Simulation summary

compound, space group, system, measured, method, remark, result
Sb2ScTi3, I4mm, -, -, DFT-r2SCAN, -, main component Vzz of the EFG tensor at Sc -2.57 ×10²¹ V/m²; asymmetry parameter η of the Sc EFG tensor 0.00; abs(CQ) for Sc 13.7 MHz; highest zero-field quadrupole resonance frequency of the Sc nuclei 2.93 MHz
Sr2Si2Se5, P21/c, "Si vacancy, site 4e at 0.49 0.02 0.69", -, r2SCAN+rVV10 with HSE06 band edges, further charges may be stable, ZPL for capture of a valence-band hole (initial charge state -1) 1.65 eV; lattice relaxation energy for hole capture by the -1 charge state 1.02 eV; average phonon energy for hole capture in charge state -1 16 meV; Huang–Rhys factor (lower bound) for hole capture in the -1 charge state 62.4; classical NMP hole-capture barrier (initial charge state -1) 0.10 eV; emission maximum assuming radiative hole capture by a center of charge -1 0.62 eV
CCe2Ge2Tc2, C2/m, -, -, DFT-r2SCAN, -, mean atomic volume 19.0 Å³ per atom
M'-LuO4Ta, -, -, -, DFT-r2SCAN, -, Pugh ratio (K/G) 1.91; longitudinal sound velocity 4.82 km s⁻¹; shear wave velocity 2.68 km s⁻¹; Debye sound velocity vD 2.98 km s⁻¹; Debye temperature 389 K; minimum phonon thermal conductivity 1.1 W/m-K
Al5Au2Mg3, P2_1/m, -, -, DFT-r2SCAN, -, enthalpy of formation -0.26 eV/atom
RbFeMo2O8, P-3m1, -, -, BEEF-vdW, -, calculated lowest direct bandgap 1.40 eV
CFe2GeTh, P6_3/mmc, -, -, "PBEsol+DMFT at 600 K with a fixed double counting, paramagnetic", -, DMFT bandgap Eg in the PM phase 0.0 eV; correlation-induced mass enhancement calculated with DMFT 1.70; γ_DMFT per f.u. 18.2 mJ/(mol K²); maximum root-mean-square z component of the instantaneous local moment in DMFT 1.96 μ_B; largest long-lived local moment of the paramagnet along a single axis from dynamical mean-field theory 0.60 μ_B
ErOs2, P6_3/mmc, -, -, DFT-r2SCAN, -, g(EF) 1.01 per eV per atom
Mg2SeTe, P3m1, external pressure of 6 GPa, -, DFT-r2SCAN, -, relative change in volume ΔV/V0 -10.63 %
Ni4Cu5, I4/mmm, "(100) surface, 11.2 Å film", -, DFT-r2SCAN, -, surface energy 2.05 J m⁻²
Br6K2Os, I4/mmm, -, -, r2SCAN+rVV10, -, ΔE_hull 5 meV atom⁻¹; cohesive energy Ec 3.19 eV/atom; mass density 4.64 g/cm3; ΔEf with SOC -1.041 eV/atom
Ir17La27Si, P1, (001) slab, -, DFT-r2SCAN, -, surface energy 0.84 J m⁻²
FePt4, C2, -, -, DFT-r2SCAN, -, G-modulus 72.7 GPa; tensile modulus 199 GPa; Poisson's ratio ν 0.37; mass density 18.6 g/cm3; inverse volume compressibility 245 GPa; A^U 0.49
O30Ti7W6, P1, -, -, DFT-HSE06, -, calculated single-spin-channel band gap 0.53 eV
RuScZnZr, P4mm, -, -, DFT-r2SCAN, -, average net Bader charge per Sc atom 1.50 e; average net Bader charge per Zr atom 1.42 e; average net Bader charge per Ru atom -1.79 e; average net Bader charge per Zn atom -1.14 e
MnO14TiV4, P-3, -, -, r2SCAN+U, -, mean atomic volume 15.9 Å³ per atom
AgMnS2, Cm, -, -, DFT-r2SCAN, -, enthalpy of formation -0.60 eV/atom
"crystalline NbRu/Al2O3 interface, with 2 O/nm² at the interface", -, -, -, DFT-r2SCAN, a learned potential made the glass, electrode work function (WF) after interface cleavage 4.397 eV; work of separation W_sep without relaxation 2.889 J m⁻²
SnTeY2, P4/mmm, -, -, r2SCAN+rVV10, -, average net Bader charge per Y atom 1.66 e; average net Bader charge per Sn atom -1.84 e; average net Bader charge per Te atom -1.48 e
F6InNaSr, P312, -, -, DFT-r2SCAN, doubtful: two programs disagree under PBEsol; without LO-TO splitting, top zone-centre optical mode 498 cm^-1
Al5Er3O12 garnet, -, -, Debye temperature 630 K, r2SCAN+D3, -, P-wave velocity 7.39 km s⁻¹; transverse sound velocity vt 4.26 km s⁻¹; Debye temperature 643 K
IrLiO6Sr3, C2/c, -, -, DFT-r2SCAN, -, ΔE_hull 0.0 meV atom⁻¹; cohesive energy Ec 5.18 eV/atom; mass density 6.21 g/cm3; ΔEf with SOC -2.364 eV/atom
BrCeO4Ta, C2/m, -, -, DFT-r2SCAN, -, energy separation between the two highest valence bands 0.56 eV
Al3Ir2Rh, Cmmm, ε_biax = -1% in the (001) plane, -, DFT-HSE06, -, softest optical mode frequency at q = 0 (negative if unstable) 115.8 cm^-1